formula & space group & theory & remark & result \\
\hline
Cs2Mn6GeS5 & Fmm2, #42 & HSE06 & - & volume of the unit cell 1634 Å³; number of formula units Z 4; volume per atom 29.18 Å³ \\
K2InH5 & P4/mmm, #123 & HSE06 & - & cell volume 144.5 Å³; number of atoms in the cell 8 \\
lithium gallium oxide & I-42d, #122 & HSE06 & - & conventional cell volume 172.4 Å³; number of atoms in the cell 16; volume per atom 10.77 Å³ \\
MgCu3S2Se2 & R3m & MACE-MPA-0 (machine-learned potential) & - & volume of the conventional unit cell (hexagonal axes) 499.1 Å³; number of atoms in the cell 24 \\
Ni3IrGe4 & P21/m & r²SCAN & - & unit cell volume (Z = 2) 222.6 Å³; volume per atom 13.91 Å³ \\
Cs2TlNbSe4 & I-42m, #121 & r2SCAN+rVV10 & - & unit cell volume (16 atoms) 576.6 Å³ \\
silver tetrafluoroaurate & I4/mcm, #140 & PBE+D3(BJ) & - & conventional cell volume 366.2 Å³; number of formula units Z 4 \\
Ti4TaIr & C2/m, #12 & r²SCAN & - & unit-cell volume (Z = 2) 195.5 Å³; volume per atom 16.29 Å³ \\
Ti3P2Se3 & P-62m & GGA-PBE & - & unit cell volume 146.6 Å³; number of formula units Z 1 \\
Hg2ZnS3 & I-4m2 & PET-OMat-S+D3(BJ) (machine-learned potential) & - & volume of the unit cell 282.9 Å³; number of formula units Z 2; volume per atom 23.58 Å³ \\
V8Co & R-3, #148 & r²SCAN & - & unit cell volume (hexagonal axes, Z = 3) 345.6 Å³; volume per atom 12.80 Å³ \\
Ni3Cu6Ag2Au2Al6 & I4/mmm, #139 & r²SCAN & - & volume of the conventional unit cell (38 atoms) 502.0 Å³ \\
SnZnTe2 & P3m1 & HSE06+D3(BJ) & - & unit cell volume 253.3 Å³; number of atoms in the cell 8 \\
PbGeCO & P3m1, #156 & LDA & - & unit cell volume (Z = 1) 63.04 Å³ \\
Ag2SnBr4Cl2 & I4/mmm, #139 & MACE-MPA-0 (machine-learned potential) & doubtful: it relaxed to a cell whose proportions differ from the given one's by over 8% & cell volume V (18 atoms) 521.5 Å³; volume per atom 28.97 Å³ \\
Pt2Mo-type VNi2 & Immm, #71 & PET-MAD-S 1.6 (machine-learned potential) & - & volume of the unit cell 66.52 Å³; number of formula units Z 2 \\